formula; space group; system; theory; lowest optical phonon frequency at Γ (imaginary shown as negative) [cm⁻¹]
Al5MoTi2; P4/mmm, #123; -; PET-OMAD-S (machine-learned potential); 139.4
cubic magnesium stannide; -; at 2 GPa; MACE-MPA-0 (machine-learned potential); 203.4
Cu2NbTi; Pmmm, #47; -; DFT (PBEsol); 125.1
GaIn2N3; P-3m1, #164; +1% biaxial strain in the (0001) plane; DFT (PBEsol); 96.25